Computed values

r2SCAN meta-GGA predicts that Pd4MoNb (110) (Pmmm, orthorhombic) (4.5 Å film) has a mean distance to the closest neighbouring atom of 2.603 angstrom, a separation of the film's two opposite outermost atomic planes of 2.385 angstrom and a minimum interatomic distance of 2.275 angstrom.
r2SCAN meta-GGA predicts that Rh2ThSi2 (I4/mmm, tetragonal) has a Th 6d electron count per atom (filled states) of 2.8, a centre of gravity of the occupied Th 6d states with respect to the Fermi energy of -3.08 eV, a Th 5f electron count per atom (filled states) of 0.5, a centre of gravity of the occupied Th 5f states with respect to the Fermi energy of -2.32 eV, a Rh 4d electron count per atom (filled states) of 8.3 and a centre of gravity of the occupied Rh 4d states with respect to the Fermi energy of -3.42 eV.
HSE06 hybrid DFT predicts that V_O–Mg_Ti in rutile titanium dioxide (P42/mnm, tetragonal) (remark: sensitive to the host's soft mode; shallow levels aren't counted) has a minimum stable charge of -1 e.
SCAN+rVV10 predicts that Pb substituting for Sn in CaLaAuSn (F-43m) (1 in 8) (remark: doubtful: it includes the strain energy of another functional's geometry) has an energy of substitution of -0.03 eV.
r2SCAN+U+rVV10 predicts that Mn3Si4O12 (P-1, triclinic) has a net spin moment of 0.00 Bohr magnetons per atom.
r2SCAN+rVV10 predicts that BaLaMnTe4 (P21/m) has an elastic stiffness constant C46 of -1.9 GPa.
r2SCAN+rVV10 predicts that ZrBa2Se2S2 (I4/mmm, tetragonal) (at 300 K) has a median speed of heat-carrying phonons along the highest-κ direction of 2.7 km/s and a median relaxation time of heat-carrying phonons along the highest-κ direction of 1.5 ps.
r2SCAN meta-GGA gives Sn2InSc (P4/mmm, tetragonal) an absorptive part of the interband relative permittivity at 0.5 eV of 85, an absorptive part of the interband relative permittivity at 0.75 eV of 59, an absorptive part of the interband relative permittivity at 1 eV of 44, an absorptive part of the interband relative permittivity at 1.25 eV of 42, an absorptive part of the interband relative permittivity at 1.5 eV of 36 and an absorptive part of the interband relative permittivity at 2 eV of 24.
r2SCAN meta-GGA gives Os2Sr3O10 (C2/m, monoclinic) a d_NN(Os–O) of 1.80 angstrom and a d_NN(Sr–O) of 2.47 angstrom.
r2SCAN meta-GGA predicts that YWN3 (C2/c) (at 600 K) has an a-axis κ_ph within one 100 nm crystallite of 2.5 W/(m·K), a b-axis lattice thermal conductivity of a single 100 nm grain of 2.1 W/(m·K) and a κ_L along c in a single 100 nm grain of 4.1 W/(m·K).
r2SCAN meta-GGA gives PdTiZr6 (I4/mmm, tetragonal) an average volume per atom of 21.3 Å³ per atom.
r2SCAN meta-GGA predicts that BiAg2 (Fd-3m, cubic) has an elastic stiffness constant C11 of 103 GPa, an elastic stiffness constant C12 of 69.3 GPa and an elastic stiffness constant C44 of 24.7 GPa.
r2SCAN+U shifted to the HSE06 gap predicts that InNiLiF6 (P42nm, tetragonal) has a n(E ⊥ c) at 589 nm of 1.50 and a refractive index along the c axis at 589 nm of 1.53.
r2SCAN+rVV10 gives InSbSe (Cm, monoclinic) (at 300 K) a lattice thermal conductivity (κ_l) along [100] of 0.98 W/(m·K), a lattice thermal conductivity along [010] of 6.9 W/(m·K) and a lattice thermal conductivity along [001] of 2.0 W/(m·K).
r2SCAN+U+rVV10 predicts that V3OF11 (P21, monoclinic) has a hole effective mass along the a axis of 3.2 mₑ and a hole mass along the b-axis of 25 mₑ.
r2SCAN+U and HSE06 predicts that VLaSrO4 (I4mm, tetragonal) (remark: signs depend on the cell's orientation) has a piezoelectric constant d15 of 7.4 pC/N, a piezoelectric constant d31 of 0.8 pC/N and a piezoelectric constant d33 of -1.0 pC/N.